Simulation summary

Ni$_{2}$IrS$_{4}$ (No. 74)
functional: r2SCAN meta-GGA
net spin moment (with spin-orbit coupling): 0.69 μB per formula unit

Sr$_{4}$GeS$_{5}$ (No. 79)
functional: TM
remark: doubtful: the cell isn't fully relaxed
formation energy: -1.85 eV/atom

Rb$_{3}$Sc(OH)$_{6}$ (No. 167)
functional: r2SCAN meta-GGA
energy above hull: 10 meV/atom
cohesive energy: 4.05 eV/atom
density: 3.14 g/cm³

La$_{3}$Pt$_{8}$Sb (No. 160)
functional: r2SCAN meta-GGA
mean Bader basin volume (La): 19.6 Å³
mean Bader basin volume (Pt): 20.1 Å³
mean Bader basin volume (Sb): 22.7 Å³